DFT results

Crystal  Space group  Functional  Result
Y$_3$IrPd$_2$Al$_3$  P$\bar{6}$2m, no. 189  r²SCAN  conventional cell volume 177.1 Å³; number of atoms in the cell 9; volume per atom 19.68 Å³
SiZrO$_4$  Cmmm, no. 65  PBEsol  unit cell volume (Z = 2) 123.9 Å³
MgIn$_2$Te$_4$  P$\bar{4}$2m, no. 111  r2SCAN+rVV10  unit cell volume (Z = 1) 246.1 Å³; volume per atom 35.16 Å³
Si$_2$ON$_2$  Cmc2$_1$, no. 36  r²SCAN  cell volume V (20 atoms) 236.8 Å³; volume per atom 11.84 Å³